Calculated properties

r2SCAN+U predicts that double perovskite La2NiTiO6 (evaluated at temperature T = 300 K) has a phonon frequency below which 50% of the heat is carried of 53 cm-1 and a phonon frequency below which 90% of the heat is carried of 176 cm-1.